Computed values

Y₂LaGe₆ (space group Immm) by r²SCAN => theoretical band gap 0.00 eV
marcasite-type RuAs2 (space group Pnnm), at 2 GPa by GGA-PBEsol => theoretical band gap 0.45 eV [observed: RuAs2 (Pnnm) at ambient pressure: band gap 0.8 eV]
HgCuPS₄ (space group Pc) by DD-r2SCANH with spin-orbit coupling => theoretical band gap 1.99 eV
La₂O₂Se (space group P3̄m1), +1.5% uniaxial strain parallel to [0001] by HSE06@PBE => theoretical band gap 3.42 eV
Sr2CdAs2 (space group Cmc21) by HSE => theoretical band gap 1.25 eV
Pb2CSn (space group P3m1) by revPBE => theoretical band gap 0.00 eV
Al2O2Se (space group Cmc21) by HSE => theoretical band gap 3.02 eV
Bi₄Sm (space group P4/nbm) by r2SCAN+rVV10 (remark: 4f levels left out) => theoretical band gap 0.00 eV